First-principles data

compound & space group & case & method & result \\
\hline
AlTiN$_2$ & P4/mmm & - & r2SCAN meta-GGA & work of adhesion at the interface with Cu(111) calculated with the r2SCAN functional 1.90 J m-2 \\
La3MgN & Cmmm & - & r2SCAN+rVV10 & calculated bandgap energy 0.00 eV \\
Ge2Sb2S5 & P-3m1 & electrons & HSE06 + SOC & S at carrier concentration 1e+18 cm⁻³ and T = 900 K -64 uV/K; S at carrier concentration 1e+19 cm⁻³ and T = 900 K -68 uV/K; S at carrier concentration 1e+20 cm⁻³ and T = 900 K -101 uV/K; S at carrier concentration 1e+21 cm⁻³ and T = 900 K -85 uV/K \\
CuGaZrS3 & Cmcm & - & r2SCAN meta-GGA & E$_{hull}$ 135 meV per atom; crystal binding energy relative to isolated atoms 4.58 eV atom⁻¹; density 4.46 g/cm3 \\
Ac$_2$Ti$_2$O$_5$S$_2$ & I4/mmm & - & r2SCAN meta-GGA & E$_{hull}$ 65 meV per atom; crystal binding energy relative to isolated atoms 6.45 eV atom⁻¹; density 6.11 g/cm3; formation enthalpy with spin-orbit coupling -3.128 eV atom⁻¹ \\
pyrochlore Y$_2$Hf$_2$O$_7$ & - & - & HSE06 hybrid DFT & calculated bandgap energy 4.80 eV \\
NiPt & P1 & - & r2SCAN meta-GGA & elastic stiffness constant C$_{24}$ 3.8 GPa; elastic stiffness constant C$_{25}$ -15.0 GPa; elastic stiffness constant C$_{26}$ 20.6 GPa; elastic stiffness constant C$_{34}$ -14.0 GPa; elastic stiffness constant C$_{35}$ -5.3 GPa; elastic stiffness constant C$_{36}$ -15.6 GPa \\
Na$_4$LiCe$_3$Se$_8$ & R$\bar{3}$m & - & r2SCAN+rVV10 & density 4.65 g/cm3 \\
ScInO$_3$ & Pnma & conduction electrons & r2SCAN + SOC & maximum PF/τ at 300 K 2.7 ×10¹⁰ W/(m K² s); maximum PF/τ at 600 K 7.5 ×10¹⁰ W/(m K² s); maximum PF/τ at 900 K 13 ×10¹⁰ W/(m K² s) \\
Li2Ti6O13 & C2/m & Li vacancy & r2SCAN with HSE06 band edges & unpaired electron count at charge +2 1; unpaired electron count at charge +1 0.00; unpaired electron count at charge -1 0.00 \\
NbNi$_4$Al$_3$ & R$\bar{3}$m & - & r2SCAN meta-GGA & Re(ε) at 633 nm 4.1; imaginary part of the dielectric function at 633 nm 18 \\
ZrAu & P4/mmm & - & r2SCAN meta-GGA & optical reflectivity R at 450 nm 44 %; optical reflectivity R at 550 nm 48 %; optical reflectivity R at 633 nm 57 %; optical reflectivity R at 650 nm 60 % \\